amorphous In61Ga26Sn13 oxide / r²SCAN+rVV10 (remark: a learned potential made the glass) / phonon contribution to the entropy at 300 K: 2.55 k_B per atom / phonon zero-point energy: 64.1 meV/atom
Heusler TiCo2Ge(1 1 0), 4.1 Å film / PBEsol+DMFT / Sommerfeld coefficient: 10.124 mJ/(mol K²)
ScTi5 (P-62m) / DFT-r2SCAN / energy above the hull (EAH): 49 meV/atom / cohesive energy: 4.53 eV atom⁻¹ / electronic density of states at the Fermi level N(E_F): 0.80 per eV per atom / bare linear specific-heat coefficient γ_b: 11.34 mJ/(mol K²) / crystal density: 4.30 g/cc
CaCo2Si2 (I4/mmm), -1.2% biaxial strain in the (001) plane / PBEsol+DMFT / Sommerfeld coefficient: 5.140 mJ/(mol K²)
PdSi2P3 (Imm2) / PBEsol+DMFT / Sommerfeld coefficient: 1.740 mJ/(mol K²)
Mg2Rh3Ir3B4 (Pm) / DFT-r2SCAN / energy above the hull (EAH): 0.0 meV/atom / cohesive energy: 5.99 eV atom⁻¹ / electronic density of states at the Fermi level N(E_F): 0.18 per eV per atom / bare linear specific-heat coefficient γ_b: 5.0 mJ/(mol K²) / crystal density: 10.78 g/cc / energy of formation including the spin-orbit interaction: -0.485 eV atom⁻¹
Sc2ZrRu3 (P-3m1) / DFT-r2SCAN / energy above the hull (EAH): 0.0 meV/atom / cohesive energy: 6.10 eV atom⁻¹ / electronic density of states at the Fermi level N(E_F): 0.53 per eV per atom / bare linear specific-heat coefficient γ_b: 7.50 mJ/(mol K²) / crystal density: 8.09 g/cc
AuInAs2 (C2/m) / DFT-r2SCAN / energy above the hull (EAH): 54 meV/atom / cohesive energy: 3.05 eV atom⁻¹ / electronic density of states at the Fermi level N(E_F): 0.22 per eV per atom / bare linear specific-heat coefficient γ_b: 2.12 mJ/(mol K²) / crystal density: 8.57 g/cc / energy of formation including the spin-orbit interaction: -0.169 eV atom⁻¹